* Pt [Fm-3m]: DFT (LDA) volume of the unit cell (4 atoms) 59.40 Å³
* hcp Ag: hybrid DFT (HSE06) unit cell volume 35.49 Å³, number of atoms in the cell 2
* VP$_4$ [C2/c]: DFT (PBEsol) volume of the unit cell (Z = 4) 308.1 Å³
* CuZnGaTe3 [C2221]: hybrid DFT (HSE06) conventional cell volume 673.9 Å³, number of formula units Z 4
* SnSrO$_3$ [Imma]: rigid-ion Morse (force field) unit-cell volume (20 atoms) 267.7 Å³, volume per atom 13.38 Å³
* Li2BaSnTe4 [I-42m]: r2SCAN+rVV10 volume of the conventional unit cell 531.2 Å³, number of atoms in the cell 16, volume per atom 33.20 Å³
* NdNi4In [F-43m]: DFT (r2SCAN) unit cell volume (24 atoms) 354.5 Å³
* HgBa$_4$I$_5$ [Immm]: r2SCAN+rVV10 cell volume V 949.2 Å³, number of atoms in the cell 20
* WZrN [P31m]: MACE-MPA-0 (machine-learned potential) conventional cell volume (Z = 3) 126.5 Å³, volume per atom 14.06 Å³
* SnCaSr [F-43m]: DFT (r2SCAN) cell volume (12 atoms) 472.6 Å³
* InTbSb$_2$ [P6$_3$/mmc]: r2SCAN+rVV10 cell volume V (Z = 2) 236.5 Å³
* CuBiO$_4$ [Cmmm]: HISS (remark: doubtful: it relaxed to a cell whose proportions differ from the given one's by over 8%) cell volume (Z = 2) 133.3 Å³